Formula  Symmetry  Method  Result
Cd5Mg3Se16  P1  r2SCAN+rVV10  volume of the unit cell 565.9 Å³; number of formula units Z 1; volume per atom 23.58 Å³
face-centered cubic ruthenium metal  -  PBEsol  cell volume (4 atoms) 53.61 Å³; volume per atom 13.40 Å³
TiHf2N3  P-3m1  PBEsol  unit cell volume (Z = 1) 64.71 Å³
MoWTa  P3m1  PBE  cell volume 49.78 Å³; number of formula units Z 1